r2SCAN meta-GGA run on La3Pd7Sb4 in C2/m, No. 12 finished: mean La Bader volume = 21.5 Å^3, mean Pd Bader volume = 20.0 Å^3, mean Sb Bader volume = 24.0 Å^3
DFT (PBEsol) run on Mg2Ni3Si Laves phase finished: DOS within ~0.2 eV of EF = 0.393 states/eV per atom
HSE06+BSE run on SrCaSSe in R3m, No. 160 finished: electron–hole binding energy of the lowest direct excitonic state = 0.361 eV, E_opt (first bright exciton) = 3.462 eV, 589 nm refractive index with excitonic contributions included = 2.446
DFT (PBEsol) run on Cs2NaAsF6 in Fm-3m, No. 225 finished: longitudinal acoustic velocity (polycrystalline average) = 3.775 km s⁻¹
PET-OMAD-S (machine-learned potential) run on Ba2Y2LiCuSe6 in Pm finished: vt (polycrystal) = 2.224 km s⁻¹, Debye temperature (elastic) = 246.8 K
r2SCAN meta-GGA run on MgCu6Al6 in Immm, No. 71 finished: mass per unit volume = 5.22 g/cc, energy relative to the most stable decomposition products = 23 meV per atom, crystal binding energy relative to isolated atoms = 3.81 eV per atom, density of states at the Fermi level = 0.28 per eV per atom
r²SCAN+rVV10 run on K2Bi2US6 in C2/m, No. 12 finished: U spin moment magnitude (with SOC) = 1.77 Bohr magnetons
r2SCAN meta-GGA run on CuNiCo4Se8 in F-43m, No. 216 finished: optical dielectric constant (real part, 633 nm) = 4.3, imaginary relative permittivity (2nk) at 633 nm = 18